First-principles data

Crystal; Space group; Case; Functional; Remark; Result
KGeTaO5; No. 15; -; r²SCAN; -; ΔHf -2.50 eV per atom
Y6PtSb2; No. 189; -; r2SCAN+rVV10; -; calculated energy band gap 0.00 eV
TiTa2Nb5; I4/mmm; -; r²SCAN; -; "reflectance dip wavelength 560 nm; reflectance at the local minimum of the reflection spectrum 47 %"
Ni(BF4)2; C2/c; -; r2SCAN+U+rVV10; -; "size of the B NMR quadrupolar coupling CQ 0.826 MHz; highest zero-field quadrupole resonance frequency of the B nuclei 0.414 MHz"
YPSe2S2; No. 2; -; r2SCAN+rVV10; -; "elastic modulus c11 74.9 GPa; elastic modulus c12 16.7 GPa; elastic modulus c13 17.5 GPa; elastic modulus c22 62.9 GPa; elastic modulus c23 10.8 GPa; elastic modulus c33 25.1 GPa"
Tl2FeF5; P4/mmm; -; r²SCAN; -; total magnetic moment per atom 0.00 μB per atom
AgInGeSe4; No. 82; -; r²SCAN; -; "ordinary refractive index 2.808; refractive index nc (E ∥ c) 2.804"
Nb4VN5; No. 194; -; r²SCAN; -; ΔHf -1.31 eV per atom
FeAlO(PO4); No. 14; at a temperature of 300 K; r2SCAN+U; -; "lattice thermal conductivity (κl) along [100] 5.9 W/(m K); lattice thermal conductivity κl in the b direction 6.5 W/(m K); κph ∥ c 6.3 W/(m K)"
SbAsO3; Cc; -; r2SCAN+rVV10; -; "interlayer sliding barrier 2.73 meV Å⁻²; sliding energy barrier (higher value if there are two interlayer gaps) 2.73 meV Å⁻²"
Pd(111)/Ga2O3(0001) (corundum structure) interface; -; -; r2SCAN+rVV10; this method failed a lab check: a work of adhesion's change between two substrates; "reversible work per unit area to separate the interface into two free surfaces 1.42 J/m^2; work of adhesion Wad (at most 2γ_metal) 1.42 J/m^2; wetting angle 104 degrees"
Ag2HgSnSe4; No. 31; conduction electrons; HSE06 with spin–orbit coupling; -; "thermoelectric power (TEP) at 900 K with doping of 1e+18 per cubic centimetre -221 uV/K; thermoelectric power (TEP) at 900 K with doping of 1e+19 per cubic centimetre -149 uV/K"